Simulation summary

r2SCAN gives orthorhombic Ba3ZnIn in No. 26 (remark: the magnetic order is undecided) a net magnetic moment μ of 0.04 μB per atom.
r2SCAN with HSE06 band edges gives O substituting for F in monoclinic Na5Hf2F13 in No. 12 (2d position, fractional coordinates 0, 0.5, 0.5, optimal growth conditions for forming this defect) a defect formation energy at the valence band maximum (q = -1) of 5.50 eV.